At the r2SCAN+rVV10 level, a random alloy of BN0.75P0.25 (P21/m) (remark: The cell didn't keep the structure that is given, since its atoms moved up to 1.9 Å from their sites and it was strained by 19%, so its values are those of a distorted form) shows a mixing energy of 187.2 meV/atom, a solid-solution interaction parameter W of 1.997 eV per shared site, a density of 1.89 g/cm^3 and a volume in excess of the Vegard's law prediction of 25.7 %.

At the r2SCAN level, a substitutionally disordered alloy of BaMo₀.₉W₀.₁O₄ (I4₁/a, #88) shows a mixing energy of 0.0 meV/atom, a solid-solution interaction parameter W of 0.002 eV per shared site, a density of 5.05 g/cm^3 and a volume in excess of the Vegard's law prediction of 0.0 %.

According to r2SCAN, a random alloy of ZrGe0.25Si0.75O4 (I41/a) has a mixing energy of 3.1 meV/atom, a solid-solution interaction parameter W of 0.099 eV per shared site, a density of 5.37 g/cm^3 and a volume in excess of the Vegard's law prediction of 0.1 %.

At the r2SCAN level, a substitutionally disordered alloy of Sr₀.₅Ca₁.₅SiO₄ (P2₁/c, #14) shows a mixing energy of 10.4 meV/atom, a solid-solution interaction parameter W of 0.194 eV per shared site, a density of 3.66 g/cm^3 and a volume in excess of the Vegard's law prediction of 0.4 %.

According to r2SCAN, a substitutionally disordered alloy of Fe₀.₅Ni₀.₅Si (P2₁3, #198) has a mixing energy of -57.6 meV/atom, a solid-solution interaction parameter W of -0.461 eV per shared site, a density of 6.55 g/cm^3 and a volume in excess of the Vegard's law prediction of -2.1 %.

At the r2SCAN level, a random alloy of Fe3B0.5C0.5 (Pnma) shows a mixing energy of 8.7 meV/atom, a solid-solution interaction parameter W of 0.139 eV per shared site, a total spin moment per atom of 1.79 Bohr magnetons per atom, a density of 7.59 g/cm^3 and a volume in excess of the Vegard's law prediction of 0.1 %.

According to r2SCAN+rVV10, a substitutionally disordered alloy of TiSSe (P-3m1, #164) has a mixing energy of 1.7 meV/atom, a solid-solution interaction parameter W of 0.010 eV per shared site, a density of 4.23 g/cm^3 and a volume in excess of the Vegard's law prediction of 0.7 %.

According to r2SCAN, a substitutionally disordered alloy of Ga₁.₇₅Co₀.₂₅O₃ (C2/m, #12) has a mixing energy of 16.3 meV/atom, a solid-solution interaction parameter W of 0.373 eV per shared site, a total spin moment per atom of 0.00 Bohr magnetons per atom, a density of 5.87 g/cm^3 and a volume in excess of the Vegard's law prediction of 0.6 %.

At the r2SCAN level, a substitutionally disordered alloy of Al₀.₂₅Sc₀.₇₅F₃ (R-3c, #167) shows a mixing energy of 12.1 meV/atom, a solid-solution interaction parameter W of 0.258 eV per shared site, a density of 2.93 g/cm^3 and a volume in excess of the Vegard's law prediction of -5.2 %.

According to r2SCAN, a random alloy of GaP0.636As0.364 (F-43m) has a mixing energy of 5.7 meV/atom, a solid-solution interaction parameter W of 0.049 eV per shared site, a density of 4.59 g/cm^3 and a volume in excess of the Vegard's law prediction of -0.1 %.

At the r2SCAN+U level, a substitutionally disordered alloy of LuNi₀.₅Mn₀.₅O₃ (Pnma, #62) shows a mixing energy of -56.1 meV/atom, a solid-solution interaction parameter W of -1.123 eV per shared site, a total spin moment per atom of 0.50 Bohr magnetons per atom, a density of 8.80 g/cm^3 and a volume in excess of the Vegard's law prediction of -0.9 %.

At the r2SCAN level, a substitutionally disordered alloy of Mn₀.₂₅Ti₀.₇₅B (Pnma, #62) shows a mixing energy of 25.1 meV/atom, a solid-solution interaction parameter W of 0.268 eV per shared site, a total spin moment per atom of 0.20 Bohr magnetons per atom, a density of 4.99 g/cm^3 and a volume in excess of the Vegard's law prediction of 0.5 %.